First-principles data

monoclinic ordered ReS₁.₅Te₀.₅ in Pm, no. 6; r²SCAN+D3(BJ); unit cell volume: 118.9 Å³; number of atoms in the cell: 6